Calculated properties

| crystal | space group | system | theory | remark | result |
|---|---|---|---|---|---|
| NbNi₂Ir | P4/mmm | - | r2SCAN | - | average volume of niobium atoms by Bader partitioning 11.8 Å³; average volume of nickel atoms by Bader partitioning 11.4 Å³; average volume of iridium atoms by Bader partitioning 17.8 Å³ |
| YScCo₂Ge₂ | P3̄m1 | - | r2SCAN | - | mean-field ordering temperature 276 K; paramagnetic Curie–Weiss temperature 276 K; spin-wave bandwidth 416 meV |
| MoCuPt | I4mm | - | PBEsol | without LO-TO splitting | ω_max(Γ) 254 cm-1 |
| Sr₄Ni₃O₉ | P321 | - | r2SCAN+U | - | DOS effective mass md* of the conduction band 7.9 m_0; effective density of states in the conduction band at 300 K 5.6e+20 cm⁻³; ΔE to next CB (same spin) 0.00 eV; ΔE from CBM to opposite-spin CBM 0.00 eV; effective mass of holes 13 m_0; hole density-of-states effective mass 12 m_0 |
| Na3Sn2Cl7 | Cmc21 | 119Sn Mössbauer spectrum | r2SCAN+rVV10 | - | Sn Mössbauer shift δ (w.r.t. CaSnO₃ or SnO₂) 4.05 mm/s; electric quadrupole splitting at the tin nucleus 0.57 mm/s; electric field gradient Vzz at Sn -6.80 ×10²¹ V/m²; asymmetry parameter of the electric field gradient at Sn 0.23 |
| Sr₂Zn(OH)₆ | P2₁/c | - | r2SCAN | - | rms displacement of O along the a axis at 298 K 0.120 Å; root mean square displacement (RMSD) of O along the crystallographic b axis at 298 K 0.108 Å; rms thermal displacement of O atoms parallel to c at 298 K 0.108 Å; rms displacement of H along the a axis at 298 K 0.162 Å; root mean square displacement (RMSD) of H along the crystallographic b axis at 298 K 0.168 Å; rms thermal displacement of H atoms parallel to c at 298 K 0.151 Å |
| B2 LaMg | - | - | r2SCAN | - | pressure coefficient of the highest-frequency mode 7.6 cm-1/GPa; Grüneisen parameter of the highest-frequency mode 1.30; minimum of −∂ln ωi/∂ln V over modes with ωi ≥ 50 cm-1 1.3; bulk modulus 34 GPa |
| KZn₂Ge₂ | I4/mmm | - | r2SCAN | - | average interband ε₂ between 800 and 2500 nm 6.2 |
| CaPtAl(100) | P4/nmm | film 10.5 angstroms in thickness | rev-vdW-DF2 | - | density of states within about 0.2 eV of the Fermi energy 0.583 states/eV per atom |
| PbYb₂AlF₉ | P1̄ | - | r2SCAN | - | size of the spin moment per ytterbium atom with spin-orbit interaction included 0.32 μ_B; total ms (with SOC) 0.53 μB per formula unit |
| defect chalcopyrite CdAl₂Te₄ | I4̄ | - | r2SCAN | signs depend on the cell's orientation | nonlinear optical coefficient d14 41.3 pm/V; nonlinear optical coefficient d31 -9.28 pm/V |
| CrRh₅ | Cmmm | - | r2SCAN | - | enthalpy of formation -0.10 eV per atom |
| Ca₂MgBiN | P4/mmm | electrons | HSE06+SOC | - | Seebeck coefficient at 600 K and a carrier concentration of 1e+18 cm⁻³ 11 μV K⁻¹; Seebeck coefficient at 600 K and a carrier concentration of 1e+19 cm⁻³ -2 μV K⁻¹; Seebeck coefficient at 600 K and a carrier concentration of 1e+20 cm⁻³ -57 μV K⁻¹ |
| Sr2Sc2O5 | C2/m | - | r2SCAN | - | elastic constant C46 3.5 GPa |
| Zn₃BeO₄ | Pmn2₁ | - | r2SCAN | - | Fröhlich binding energy for holes 208 meV; Fröhlich polaron binding energy Ep (electron) 82 meV |
| W₂B(001) on SrSnO₃(010) | - | - | r2SCAN+rVV10 | this method failed a lab check: work of separation | ideal work of separation 3.68 J m-2 |
| LiSiBO₄ | I4̄ | - | r2SCAN+rVV10 | - | modulus of rigidity 77 GPa; elastic modulus 185 GPa |
| CsMg₄PAs₂ | P4/mmm | +2% equibiaxial strain in (100), other strain components zero | MACE-MPA-0 (machine-learned potential) | - | total energy per atom referenced to zero strain 3.424 meV per atom; average in-plane normal stress (+ tensile, − compressive) 1.007 GPa |
| Mn₂FeGeC | C2/m | - | r2SCAN | - | electric field gradient Vzz at Ge -4.96 ×10²¹ V/m²; asymmetry parameter of the electric field gradient at Ge 0.69; size of the Ge NMR quadrupolar coupling CQ 23.5 MHz; Ge NQR frequency ν_NQR (highest line) 3.76 MHz; electric field gradient Vzz at C 0.32 ×10²¹ V/m²; asymmetry parameter of the electric field gradient at C 0.52 |
| Fe₄(C₂O₄)(PO₄)₂·2H₂O | P2₁/c | - | r2SCAN+U+rVV10 | - | average volume per atom 10.2 Å^3/atom |
| Sc₄PdAgGa₂ | R3̄m | - | r2SCAN | - | CIELAB lightness L* 71; CIELAB a* 0.00; b* 4; CIELAB chroma C* 4 |
| C₁₃H₂₁BrN₂O | P1̄ | - | r2SCAN+rVV10 | - | electron effective mass along a direction 13° from [11̄0] 3.7 m_0; electron effective mass along a direction 14° from [011] 8.4 m_0; electron effective mass along a direction 19° from [111̄] 28 m_0 |
| PtSnSe | P213 | - | r2SCAN | - | modulus of rigidity 61.1 GPa; elastic modulus 156 GPa; ν 0.28; calculated density 10.3 g/cm^3; modulus of hydrostatic compression 116 GPa; universal elastic anisotropy (AU) 0.12 |
| TaCu₅Au₄ | P4/mmm | - | r2SCAN | elastically unstable | elastic constant C11 167 GPa; elastic constant C12 178 GPa; elastic constant C13 153 GPa; elastic constant C33 223 GPa; elastic constant C44 70.2 GPa; elastic constant C66 95.8 GPa |